{"compound": "V2PuK3O8", "space_group": "No. 12", "method": "r2SCAN+U", "energy above hull [meV/atom]": 8, "density [g/cm³]": 4.17}
{"compound": "PdK2CsO2", "space_group": "No. 58", "method": "r2SCAN+rVV10", "energy above hull [meV/atom]": 60, "cohesive energy [eV/atom]": 3.18, "density [g/cm³]": 4.08}
{"compound": "CrGa2InS6", "space_group": "No. 15", "method": "DFT (r2SCAN)", "energy above hull [meV/atom]": 48, "cohesive energy [eV/atom]": 3.75, "density [g/cm³]": 4.07}
{"compound": "C9H15NO8", "space_group": "P21", "method": "r2SCAN+rVV10", "energy above hull [meV/atom]": 194, "cohesive energy [eV/atom]": 4.58, "density [g/cm³]": 1.62}
{"compound": "Rb2AsBr5", "space_group": "No. 107", "method": "r2SCAN+rVV10", "energy above hull [meV/atom]": 31, "cohesive energy [eV/atom]": 2.77, "density [g/cm³]": 3.81}
{"compound": "Cs2Ge4O9", "space_group": "P63/m", "method": "DFT (r2SCAN)", "energy above hull [meV/atom]": 0.0, "cohesive energy [eV/atom]": 4.72, "density [g/cm³]": 5.18}
{"compound": "Pu2MgCs2S6", "space_group": "No. 12", "method": "r2SCAN+rVV10", "energy above hull [meV/atom]": 30, "cohesive energy [eV/atom]": 4.38, "density [g/cm³]": 4.89, "formation energy with spin-orbit coupling [eV/atom]": -1.739}
{"compound": "CaAgBr4", "space_group": "P21/c", "method": "r2SCAN+rVV10", "energy above hull [meV/atom]": 33, "cohesive energy [eV/atom]": 3.16, "density [g/cm³]": 4.36}
{"compound": "phosphorus trichloride", "space_group": "No. 62", "method": "r2SCAN+rVV10", "energy above hull [meV/atom]": 0.0, "cohesive energy [eV/atom]": 2.74, "density [g/cm³]": 2.07}
{"compound": "Fe2AgS3", "space_group": "No. 14", "method": "DFT (r2SCAN)", "energy above hull [meV/atom]": 0.0, "cohesive energy [eV/atom]": 4.01, "density [g/cm³]": 4.23, "expt.": "Fe2AgS3 (argentopyrite): density 4.269 g/cm³ (298 K, X-ray cell volume)"}
{"compound": "ScNd2Cs3Te6", "space_group": "No. 12", "method": "r2SCAN+rVV10", "remark": "4f levels left out", "energy above hull [meV/atom]": 13, "density [g/cm³]": 5.28, "formation energy with spin-orbit coupling [eV/atom]": -1.594}
{"compound": "AuLa2S4", "space_group": "No. 14", "method": "DFT (r2SCAN)", "energy above hull [meV/atom]": 40, "cohesive energy [eV/atom]": 5.10, "density [g/cm³]": 6.16, "formation energy with spin-orbit coupling [eV/atom]": -1.802}
{"compound": "NpAuAg2O6", "space_group": "No. 12", "method": "DFT (r2SCAN)", "energy above hull [meV/atom]": 31, "cohesive energy [eV/atom]": 4.34, "density [g/cm³]": 8.86, "formation energy with spin-orbit coupling [eV/atom]": -1.327}
{"compound": "SrMoF5", "space_group": "C2/c", "method": "r2SCAN+U", "energy above hull [meV/atom]": 25, "density [g/cm³]": 3.76}
{"compound": "Rb2Pu3O14Se2", "space_group": "No. 2", "method": "DFT (r2SCAN)", "energy above hull [meV/atom]": 0.0, "cohesive energy [eV/atom]": 4.86, "density [g/cm³]": 5.66, "formation energy with spin-orbit coupling [eV/atom]": -2.234}
{"compound": "C20H20N4O18Tb2", "space_group": "No. 2", "method": "r2SCAN+rVV10", "remark": "4f levels left out", "energy above hull [meV/atom]": 126, "density [g/cm³]": 2.60}
{"compound": "NpTlBr4", "space_group": "No. 15", "method": "r2SCAN+rVV10", "energy above hull [meV/atom]": 95, "cohesive energy [eV/atom]": 3.74, "density [g/cm³]": 5.84, "formation energy with spin-orbit coupling [eV/atom]": -1.474}
{"compound": "AlAcBaSe4", "space_group": "No. 11", "method": "r2SCAN+rVV10", "energy above hull [meV/atom]": 8, "cohesive energy [eV/atom]": 4.91, "density [g/cm³]": 5.64, "formation energy with spin-orbit coupling [eV/atom]": -1.962}
{"compound": "C2H7IN6", "space_group": "No. 33", "method": "r2SCAN+rVV10", "energy above hull [meV/atom]": 281, "cohesive energy [eV/atom]": 3.89, "density [g/cm³]": 2.12, "formation energy with spin-orbit coupling [eV/atom]": -0.018}
{"compound": "CaICl2", "space_group": "P-1", "method": "r2SCAN+rVV10", "energy above hull [meV/atom]": 85, "cohesive energy [eV/atom]": 3.59, "density [g/cm³]": 2.88, "formation energy with spin-orbit coupling [eV/atom]": -2.021}
{"compound": "(O2)Sb(Cl2)F6", "space_group": "P-1", "method": "r2SCAN+rVV10", "energy above hull [meV/atom]": 0.0, "cohesive energy [eV/atom]": 3.03, "density [g/cm³]": 3.17, "formation energy with spin-orbit coupling [eV/atom]": -1.533}
{"compound": "K2LiV5O14·5H2O", "space_group": "No. 2", "method": "DFT (r2SCAN)", "energy above hull [meV/atom]": 6, "cohesive energy [eV/atom]": 4.74, "density [g/cm³]": 2.77}
{"compound": "MoGdO4Cl", "space_group": "No. 12", "method": "DFT (r2SCAN)", "energy above hull [meV/atom]": 0.0, "cohesive energy [eV/atom]": 5.90, "density [g/cm³]": 4.70}
{"compound": "C18H12CuN2O2", "space_group": "No. 14", "method": "r2SCAN+rVV10", "energy above hull [meV/atom]": 205, "cohesive energy [eV/atom]": 5.40, "density [g/cm³]": 1.79}
{"compound": "BaHgOsO6", "space_group": "C2", "method": "DFT (r2SCAN)", "energy above hull [meV/atom]": 53, "cohesive energy [eV/atom]": 4.46, "density [g/cm³]": 6.63, "formation energy with spin-orbit coupling [eV/atom]": -1.385}
{"compound": "C4H12FeN10S4", "space_group": "No. 2", "method": "r2SCAN+rVV10", "energy above hull [meV/atom]": 222, "cohesive energy [eV/atom]": 4.06, "density [g/cm³]": 1.94}
{"compound": "HgKCsF6", "space_group": "No. 156", "method": "DFT (r2SCAN)", "energy above hull [meV/atom]": 14, "cohesive energy [eV/atom]": 2.81, "density [g/cm³]": 5.04, "formation energy with spin-orbit coupling [eV/atom]": -2.010}
{"compound": "HfH2P2O6", "space_group": "No. 147", "method": "r2SCAN+rVV10", "energy above hull [meV/atom]": 0.0, "cohesive energy [eV/atom]": 5.59, "density [g/cm³]": 4.19, "formation energy with spin-orbit coupling [eV/atom]": -2.355}
{"compound": "Ho3NdS6", "space_group": "No. 11", "method": "DFT (r2SCAN)", "remark": "4f levels left out", "energy above hull [meV/atom]": 0.0, "density [g/cm³]": 5.90}
{"compound": "C15H11N3O3", "space_group": "P-1", "method": "r2SCAN+rVV10", "energy above hull [meV/atom]": 355, "cohesive energy [eV/atom]": 5.18, "density [g/cm³]": 1.54}
{"compound": "Sr3Li4As2P2", "space_group": "No. 71", "method": "DFT (r2SCAN)", "energy above hull [meV/atom]": 0.0, "cohesive energy [eV/atom]": 3.32, "density [g/cm³]": 3.66}
{"compound": "MgZnSi2As4", "space_group": "I-4", "method": "DFT (r2SCAN)", "energy above hull [meV/atom]": 14, "cohesive energy [eV/atom]": 3.34, "density [g/cm³]": 4.12}